TaFe2Zn (Fm-3m) by r2SCAN => atomic volume 13 Å3/atom
La7Rh17P12 (C2/m) by r2SCAN => 5d orbital population per La atom (occupied states) 2.2, mean energy of the filled lanthanum 5d states measured from the Fermi level -3.13 eV, 4f orbital population per La atom (occupied states) 0.2, mean energy of the filled lanthanum 4f states measured from the Fermi level -2.16 eV, 4d orbital population per Rh atom (occupied states) 8.3, mean energy of the filled rhodium 4d states measured from the Fermi level -2.99 eV